Simulation summary

Task: estimate the r2SCAN+U result for VNbO4 (space group I4_1/a, no. 88).
Answer: magnetic moment 2.00 μB/formula unit

Q: What does PBEsol give for La3Sb2Te3 (space group P6_3/mcm, no. 193)?
A: The magnetic moment is 0.00 μB/formula unit.